Computed values

Task: estimate the HSE06 result for the oxygen vacancy in a-La₄₀O₆₀ (at.%) (mean over sites) (remark: this method failed its lab check; a learned potential made the glass).
Answer: Hubbard correlation energy U_eff of the center with charge +1 0.47 eV

Task: estimate the HSE06 result for an interstitial aluminum atom in a-Hf₃₃.₃₃O₆₆.₆₇ (at.%) (mean over sites) (remark: this method failed its lab check; a learned potential made the glass).
Answer: Hubbard correlation energy U_eff of the center with charge +2 -0.50 eV